Formula  Method  Remark  Work function of the parted electrode [eV]  Unrelaxed work of separation [J/m²]
largely disordered Ta3Ca gate electrode on amorphous zirconia, interfacial oxygen 2 nm⁻²  DFT-r2SCAN  a learned potential made the glass  3.476  4.658
IrSr gate electrode on amorphous hafnium oxide  DFT-r2SCAN  a learned potential made the glass  2.58  2.56